Computed values

| Formula | Symmetry | Method | Remark | Result |
|---|---|---|---|---|
| KBaBi | F-43m | DFT-r2SCAN | - | cell volume V 586.9 Å³; number of atoms in the cell 12; volume per atom 48.91 Å³ |
| In4B2As3Sb3 | P3m1 | DFT-r2SCAN | - | cell volume V (Z = 1) 320.9 Å³ |
| hcp niobium metal | P63/mmc, #194 | ADP (force field) | doubtful: it relaxed to a cell whose proportions differ from the given one's by over 8% | cell volume V (2 atoms) 34.48 Å³; volume per atom 17.24 Å³ |
| PtMn2Ge | P4/mmm, #123 | SevenNet-0 (machine-learned potential) | - | cell volume V (Z = 1) 59.27 Å³ |
| B1 hafnium monocarbide | - | HISS+SOC | - | cell volume V (Z = 4) 99.24 Å³ |
| Zn4MgO5 | C2/m, #12 | rigid-ion Morse (force field) | - | cell volume V 182.9 Å³; number of atoms in the cell 20 |
| cesium hexachloropalladate (Cs2PdCl6) | Fm-3m, #225 | r2SCAN+rVV10 | - | cell volume V 1035 Å³; number of formula units Z 4 |
| Pb3Ba9N2 | P-3m1, #164 | DFT-r2SCAN | - | cell volume V (14 atoms) 521.6 Å³ |
| Rh3FeMg6B20 | Pm, #6 | DFT-r2SCAN | - | cell volume V (Z = 1) 282.0 Å³ |
| Os4CeP12 | Im-3, #204 | MS2 | - | cell volume V 521.2 Å³; number of atoms in the cell 34; volume per atom 15.33 Å³ |
| PtNb5 | C2/m, #12 | DFT-PBEsol | - | cell volume V (12 atoms) 205.0 Å³ |
| HgCd2Mg3S6 | P3m1, #156 | DFT-r2SCAN | - | cell volume V 289.7 Å³; number of atoms in the cell 12 |
| TaZr2Se6 | C2/m, #12 | rVV10 | - | cell volume V (18 atoms) 457.2 Å³ |
| Cu2P2Se7 | C2/m, #12 | MACE-MPA-0 (machine-learned potential) | - | cell volume V 549.4 Å³; number of atoms in the cell 22; volume per atom 24.97 Å³ |
| Fe3Ce2LaGe9 | Fmm2, #42 | DFT-r2SCAN | - | cell volume V 1093 Å³; number of atoms in the cell 60; volume per atom 18.22 Å³ |
| Ni4La2LiSi3 | P-4m2, #115 | DFT-r2SCAN | - | cell volume V 161.5 Å³; number of formula units Z 1 |
| NbTaAl2S8 | C2, #5 | DFT-PBEsol | - | cell volume V 590.3 Å³; number of formula units Z 2 |
| LaAgSb2O5 | Pca21 | r2SCAN+rVV10 | - | cell volume V (Z = 4) 523.4 Å³ |
| Ga8Te3Se5 | Cm | r2SCAN+rVV10 | - | cell volume V 855.0 Å³; number of formula units Z 2 |
| KLiFe2O4 | P-62c | DFT-r2SCAN | - | cell volume V 246.4 Å³; number of formula units Z 2 |
| CsZr3Se6 | Cm | DFT-r2SCAN | - | cell volume V (Z = 2) 677.0 Å³ |
| NbNF2 | Pbca, #61 | r2SCAN+rVV10 | - | cell volume V 388.2 Å³; number of formula units Z 8 |
| SrAl2SnO6 | P-3m1 | rev-vdW-DF2 | - | cell volume V (10 atoms) 122.2 Å³ |
| Bi3AlMo2O12 | C2/c | DFT-r2SCAN | - | cell volume V 976.3 Å³; number of formula units Z 4 |